Computed values

When Th2Ga2Te (R-3m) is calculated with r²SCAN+rVV10, the density of states at the Fermi level is 0.44 per eV per atom.
When Y3C (Immm) is calculated with r²SCAN+rVV10, the density of states at the Fermi level is 0.65 per eV per atom.
We ran r2SCAN on Sr6Ag2Ga (Fmmm) and found that its density of states at the Fermi level is 0.68 per eV per atom.
When Pt7InP2 (I4/mmm) is calculated with r2SCAN, the density of states at the Fermi level is 0.24 per eV per atom.
We ran r2SCAN on LaCeSi (I4/mmm) and found that its density of states at the Fermi level is 1.12 per eV per atom.
We ran r2SCAN on Sc2Rh5GeB2 (P4/mbm) and found that its density of states at the Fermi level is 0.19 per eV per atom.
When ordered CeGa0.5Al2.5 (Amm2) is calculated with r2SCAN, the density of states at the Fermi level is 0.68 per eV per atom.
When Ti2CoGe2 (C2/m) is calculated with r2SCAN, the density of states at the Fermi level is 0.67 per eV per atom.
When Y5Au4Al (P4/mmm) is calculated with r2SCAN, the density of states at the Fermi level is 0.53 per eV per atom.
We ran r2SCAN on Li2ScPaSe4 (P2/m) and found that its density of states at the Fermi level is 0.37 per eV per atom.
When Y2Co3Si5 (C2/c) is calculated with r2SCAN, the density of states at the Fermi level is 0.33 per eV per atom.
When Sc6PtAs2 (P-62m) is calculated with r2SCAN, the density of states at the Fermi level is 0.65 per eV per atom.
When LiCeSn2 (Cmcm) is calculated with r2SCAN, the density of states at the Fermi level is 0.38 per eV per atom.
When SrYB12 (Fm-3m) is calculated with r2SCAN, the density of states at the Fermi level is 0.067 per eV per atom.
We ran r2SCAN on D03 Ta3W (Fm-3m) and found that its density of states at the Fermi level is 0.98 per eV per atom.
When Mg8IrGe2 (C2/m) is calculated with r2SCAN, the density of states at the Fermi level is 0.21 per eV per atom.
When Pd6AlSn (P4/mmm) is calculated with r2SCAN, the density of states at the Fermi level is 0.65 per eV per atom.
We ran r2SCAN on Nb2RhZn (P4/mmm) and found that its density of states at the Fermi level is 0.70 per eV per atom.
When La2Mg15Zn2 (R-3m) is calculated with r2SCAN, the density of states at the Fermi level is 0.41 per eV per atom.
When BaPdSb (P-6m2) is calculated with r²SCAN+rVV10, the density of states at the Fermi level is 0.55 per eV per atom.
When In3Ga9Al2 (Immm) is calculated with r2SCAN, the density of states at the Fermi level is 0.33 per eV per atom.
When Ca6GaSb2 (P-62m) is calculated with r²SCAN+rVV10, the density of states at the Fermi level is 0.27 per eV per atom.
When Li2PtP2 (P4/mbm) is calculated with r2SCAN, the density of states at the Fermi level is 0.25 per eV per atom.
We ran r²SCAN+U on BaNbV2O8 (P-3m1) and found that its density of states at the Fermi level is 0.15 per eV per atom.
When SrIrPdGaSn (P4/nmm) is calculated with r2SCAN, the density of states at the Fermi level is 0.49 per eV per atom.
We ran r2SCAN on Pt15Zn4Sb (P4/mmm) and found that its density of states at the Fermi level is 0.77 per eV per atom.
When Ca2Au6Ga (P-3m1) is calculated with r2SCAN, the density of states at the Fermi level is 0.40 per eV per atom.
We ran r2SCAN on CeCuAl (P-62m) and found that its density of states at the Fermi level is 0.96 per eV per atom.
When K4Y3MnTe8 (R-3m) is calculated with r²SCAN+rVV10, the density of states at the Fermi level is 0.23 per eV per atom.
We ran r2SCAN on NbW2 (P-3m1) and found that its density of states at the Fermi level is 0.41 per eV per atom.
When La3CeO4Se3 (Amm2) is calculated with r2SCAN, the density of states at the Fermi level is 0.13 per eV per atom.
We ran r²SCAN+U on LiTl3Mn2Cl9 (P-3m1) and found that its density of states at the Fermi level is 0.14 per eV per atom.